compound & space group & theory & result \\
\hline
Cd$_{2}$TeSe & Pmc2$_{1}$ & Stillinger-Weber (force field) & volume of the conventional unit cell 245.7 Å³; number of formula units Z 2 \\
Rb$_{4}$PtAs$_{2}$ & C2/m & r²SCAN & volume of the conventional unit cell (Z = 2) 561.9 Å³; volume per atom 40.13 Å³ \\
MgGeSeCl$_{2}$ & P3m1 & r²SCAN & volume of the conventional unit cell 130.7 Å³; number of atoms in the cell 5; volume per atom 26.13 Å³ \\
KSc$_{2}$F$_{7}$ & I4/mmm & r²SCAN & volume of the conventional unit cell (20 atoms) 258.0 Å³ \\
BaCaCdGa2GeO8 & Pc & r²SCAN & volume of the conventional unit cell (28 atoms) 406.0 Å³ \\
Au3Al & R-3m & mBEEF & volume of the conventional unit cell (hexagonal axes, Z = 3) 201.1 Å³ \\
ScHfTi2Sb2 & I4mm & r²SCAN & volume of the conventional unit cell 245.6 Å³; number of formula units Z 2 \\
Mn$_{7}$Co & Im$\bar{3}$m & PET-OMat-S (machine-learned potential) & volume of the conventional unit cell 183.1 Å³; number of formula units Z 2 \\
CaTi$_{2}$In$_{4}$ & I4/mmm & r2SCAN+rVV10 & volume of the conventional unit cell 305.7 Å³; number of atoms in the cell 14 \\
C15 CaPt2 & Fd-3m & GGA-PBE & volume of the conventional unit cell 458.2 Å³; number of atoms in the cell 24 \\
Sc3Hf2TaIr6 & Cmmm & HSE & volume of the conventional unit cell (Z = 2) 402.9 Å³; volume per atom 16.79 Å³ \\
SrTiN$_{2}$ & P4/nmm & GGA-PBE & volume of the conventional unit cell (Z = 2) 117.9 Å³ \\
Y$_{2}$O$_{2}$Cl$_{5}$ & Cmmm & r²SCAN & volume of the conventional unit cell 477.8 Å³; number of atoms in the cell 18 \\
Cu$_{2}$Ag$_{2}$Al & I4/mmm & HSE & volume of the conventional unit cell 147.6 Å³; number of formula units Z 2 \\
Ta2Hf5 & I4/mmm & vdW-DF & volume of the conventional unit cell (Z = 2) 304.6 Å³ \\
ordered CdSi$_{0.5}$Ge$_{0.5}$N$_{2}$ & I$\bar{4}$ & vdW-DF3-opt1 & volume of the conventional unit cell (16 atoms) 199.6 Å³; volume per atom 12.47 Å³ \\
Ta$_{2}$W$_{2}$Se$_{7}$Te & P1 & r2SCAN+D3(BJ) & volume of the conventional unit cell 263.3 Å³; number of formula units Z 1 \\
C28H16N2 & C2/c & r2SCAN+D3(BJ) & volume of the conventional unit cell 1830 Å³; number of formula units Z 4; volume per atom 9.945 Å³ \\
MgBe$_{2}$N$_{2}$ & P$\bar{3}$m1 & r²SCAN & volume of the conventional unit cell 37.88 Å³; number of atoms in the cell 5 \\
aluminum phosphide & P$\bar{6}$m2 & r2SCAN-L & volume of the conventional unit cell 33.13 Å³; number of formula units Z 1 \\
Nb2Co3Si & P63/mmc & HSE & volume of the conventional unit cell (Z = 2) 148.5 Å³ \\
K$_{3}$AtBr$_{2}$ & P$\bar{3}$m1 & r2SCAN+rVV10 & volume of the conventional unit cell 230.8 Å³; number of formula units Z 1 \\
Tl4C2TeS & R3m & GGA-PBEsol & volume of the conventional unit cell (hexagonal axes, 48 atoms) 1181 Å³ \\
Pd2B & I4/mcm & r²SCAN & volume of the conventional unit cell 140.9 Å³; number of atoms in the cell 12 \\